At the r2SCAN and r2SCAN+rVV10 level, tetragonal BaPdTe [#109] shows an electronic dielectric constant of 10.7, an ionic permittivity of 5.94, a refractive index of 3.27, a Δn of 0.363, a reflectance R (hν < E_g) of 0.283 and a high-frequency polarizability α_∞ of 15.9 Å³ per formula unit.
At the HSE06 with spin–orbit coupling level, holes in triclinic ordered SrHf₀.₇₅Ti₀.₂₅O₃ [#2] shows a largest ratio of power factor to scattering time at room temperature of 24 ×10¹⁰ W/(m K² s), a largest ratio of power factor to scattering time at 600 K of 42 ×10¹⁰ W/(m K² s) and a largest ratio of power factor to scattering time at 900 K of 49 ×10¹⁰ W/(m K² s).
At the HSE06 level, orthorhombic BeCd₄Se₃Te₂ [#44] shows a computed direct band gap of 1.397 eV and a hole effective mass (harmonic mean over directions) of 0.288 m₀.
According to PET-OMAD-S (machine-learned potential), cubic YPd₂Sn [#225] (at 5 GPa) has a frequency of the lowest Γ-point optical mode (negative values denote imaginary frequencies) of 83.41 cm⁻¹.
At the DD-RSH-CAM level, Li incorporated on the Sr sublattice (Li_Sr) in triclinic Sr₃Ge₂B₆O₁₆ [#2] (site 1a at 0 0 0) (remark: further charges may be stable) shows a (0/1−) CTL above the VBM of 2.75 eV and a (0/1−) CTL below the CBM of 6.20 eV.
According to r2SCAN with HSE06 band edges, O incorporated on the As sublattice (O_As) in tetragonal ordered BeSn₀.₅Ge₀.₅As₂ [#82] has a number of unpaired electrons (q = +1) of 0.00, a number of unpaired electrons (q = 0) of 1, a number of unpaired electrons (q = -1) of 0.00 and a number of unpaired electrons (q = -2) of 1.
At the GGA-PBEsol level, tetragonal CaRuRhAs₂ [#119] shows a frequency of the lowest Γ-point optical mode (negative values denote imaginary frequencies) of 126.2 cm⁻¹, a phonon-limited basal-plane resistivity at room temperature of 50.78 μΩ cm, a c-axis electron-phonon resistivity at room temperature of 22.30 μΩ cm, an electron-phonon coupling constant λ of 0.464 and an electron mean free path at room temperature of 5.508 nm.
According to r2SCAN+U, orthorhombic FeHPO₄ [#62] has a distance to the convex hull of 57 meV per atom and a density of 3.46 g/cm³.
According to r2SCAN+rVV10 with HSE06 band edges, orthorhombic BaMgF₄ (010) with a cubic Li₂Te (111) overlayer has a valence-band offset (Li₂Te minus BaMgF₄) of 5.97 eV and a conduction-band offset (Li₂Te minus BaMgF₄) of -0.58 eV.
According to r²SCAN, orthorhombic Mn₂NiPd₆ [#69] has a 11 component of the elastic stiffness tensor in Voigt notation of 201 GPa, a 12 component of the elastic stiffness tensor in Voigt notation of 152 GPa, a 13 component of the elastic stiffness tensor in Voigt notation of 128 GPa, a 22 component of the elastic stiffness tensor in Voigt notation of 199 GPa, a 23 component of the elastic stiffness tensor in Voigt notation of 136 GPa and a 33 component of the elastic stiffness tensor in Voigt notation of 204 GPa.
At the r2SCAN+rVV10 level, a hexagonal Ti (0001)/tetragonal CdZnTe₂ (100) [zincblende (110)] stack, lattice match 2 shows a minimum distance across the interface d_min of 2.62 Å and an interfacial dipole of 0.446 eV.
According to PET-MAD-S 1.6 (machine-learned potential), monoclinic La₃SbBiAs [#15] (at 1.5 GPa) has a frequency of the lowest Γ-point optical mode (negative values denote imaginary frequencies) of 63.48 cm⁻¹.
According to r²SCAN, tetragonal BaSm₂Sc₂O₇ [#136] (remark: 4f levels left out) has a distance to the convex hull of 0.0 meV per atom and a density of 6.32 g/cm³.
At the HSE06 level, O incorporated on the P sublattice (O_P) in tetragonal CuAl₃P₂Se₂ [#115] (remark: further charges may be stable) shows a (1+/1−) CTL above the VBM of 1.13 eV and a (1+/1−) CTL below the CBM of 0.77 eV.
According to r²SCAN, Ru substituting for Zn in ilmenite-type ZnTiO3 [R-3] (1 in 8) (remark: doubtful) has a computed largest eigenvalue gap in the neighborhood of the Fermi level of 1.712 eV. Measurements on undoped ZnTiO3 (R-3) find a band gap of 3.1 eV.
According to PBEsol+DMFT, orthorhombic CoNi₂Cu₂ [#44] has a maximum PM-phase persistent d-shell moment of 1.243 μ_B, an instantaneous d-shell moment (maximum over sites) of 1.714 μ_B and a quasiparticle mass enhancement 1/Z of 3.003.
At the GGA-PBEsol level, monoclinic ordered K₀.₅Rb₂.₅AgBr₂ [#12] shows a B_0 of 12 GPa.
At the r2SCAN with spin–orbit coupling level, rhombohedral TlCu(BF₄)₂ [#148] shows a VB spin splitting of 0.00 meV, a coefficient α of the SOC-induced valence-band spin splitting of 0.00 eV Å, a conduction-band spin splitting of 0.00 meV and a linear spin-splitting coefficient of the conduction band of 0.00 eV Å.
At the v2-sregTM level, 2H-Ag (+2% biaxial strain in the (11-20) plane, other dimensions held) shows a computed VBM–CBM gap of 0.00 eV. When unstrained Ag (Fm-3m) is measured, the band gap is 0 eV (a metal, no gap).
According to SG4, monoclinic ordered Cs₂Cd₀.₅Zn₀.₅Sn [#12] has a volume of 43.2 Å³/atom.
At the r²SCAN level, hexagonal SmMgIn [#189] shows a 11 component of the elastic stiffness tensor in Voigt notation of 100 GPa, a 12 component of the elastic stiffness tensor in Voigt notation of 27.3 GPa, a 13 component of the elastic stiffness tensor in Voigt notation of 37.6 GPa, a 33 component of the elastic stiffness tensor in Voigt notation of 102 GPa and a 44 component of the elastic stiffness tensor in Voigt notation of 55.4 GPa.
According to r2SCAN with HSE06 band edges, Mg vacancy in BaSr2MgSi2O8 [P-3m1] (in the growth that favours it most) has a formation energy for E_F in the middle of the band gap of -0.33 eV.
At the r2SCAN+SOC level, tetragonal ordered K₂Sr₂As₀.₅P₀.₅Bi [#107] (remark: doubtful) shows a hole effective mass (harmonic mean over directions) of 1.069 m₀.
According to LDA, rhombohedral NaMoCl₆ [#148] has a near-Fermi-level density of states (DOS, window half-width ≈ 0.2 eV) of 0.719 states/eV per atom, a spin polarisation near the Fermi level of 92.91 % and a largest on-site spin moment of 0.809 μ_B.